Calculated properties

With r2SCAN, we obtain for S1 Ta6 [P-1, triclinic] an intraband plasma frequency of 1.89 eV, a Fermi velocity vF (rms) of 2.17 ×10⁵ m/s, a ρ0λ product of 33.0 ×10⁻¹⁶ Ω m², a smallest principal plasma frequency of 1.62 eV, a maximum plasma frequency of 2.13 eV and a product of resistivity and electron mean free path along the most favourable axis of 27.6 ×10⁻¹⁶ Ω m².